DFT results

At the r2SCAN+rVV10 level, NbTlCsBr$_{6}$ [C2/c] shows an effective mass of conduction electrons along a direction inclined 6° to the reciprocal lattice vector a* of 3.7 m_e, a conduction-band effective mass at 6° from the c axis of 9.7 m_e and an electron effective mass along b of 11 m_e.